Simulation summary

Formula, Symmetry, Case, Functional, Remark, Result
rutile germanium oxide, -, arsenic substitutional on germanium neighboring a germanium-site vacancy, r²SCAN, As_Ge–v_Ge can rearrange into a lower defect, transition level above valence band (-2/-3) 0.95 eV
4H-SiC, P63mc, F on C's site next to a vacancy of C, r²SCAN, -, transition level above valence band (+3/+2) 0.53 eV; transition level above valence band (+2/+1) 0.89 eV; transition level above valence band (+1/0) 1.64 eV; transition level above valence band (0/-1) 1.83 eV